Computed values

crystal; symmetry; functional; reflectance at 450 nm [%]; reflectance at 550 nm [%]; reflectance at 633 nm [%]; reflectance at 650 nm [%]
Ba2IrSnN; P4/mmm; r2SCAN+rVV10; 38; 48; 48; 50
Sc2ZrCuO; P4/mmm; DFT-r2SCAN; 56; 48; 52; 52
VFeZn; I4mm; DFT-r2SCAN; 53; 55; 55; 55
Sc4Sb2AsTe; P2/m; DFT-r2SCAN; 42; 38; 38; 38
ZrPtGe; Pnma; DFT-r2SCAN; 49; 49; 54; 54
Ca4Te3; R-3m; r2SCAN+rVV10; 18; 24; 19; 19
MgPtGa5; P4/mmm; DFT-r2SCAN; 74; 69; 75; 76
Sr4Rh3C5; C2/m; DFT-r2SCAN; 37; 37; 36; 35